Computed values

At the vdW-DF3-opt2 level, tetragonal Mo<sub>2</sub>N shows an elastic constant C33 of 404 GPa, an elastic constant C44 of 56.1 GPa and an elastic constant C66 of 153 GPa. At the SevenNet-l3i5 (machine-learned potential) level, the Pd<sub>Al</sub><sup>0</sup> defect in Zr<sub>3</sub>Co<sub>2</sub>PdAl<sub>3</sub> [#157] (27 atoms per supercell, pure elements as reference) (remark: doubtful: it relaxed to a cell whose proportions differ from the given one's by over 8%) shows a defect formation energy of 0.1 eV. According to r2SCAN+rVV10, P42/mnm MgF2(101) on P42/mnm MoO2(100) (remark: an idealized interface; this method failed its lab check) has an inverse interface capacitance with frozen ions of 2.5 m²/F and an added equivalent oxide thickness with frozen ions of 0.9 Å. According to r2SCAN, LaTiSi [#129] has a largest spin moment within a sphere of 0.82 μB.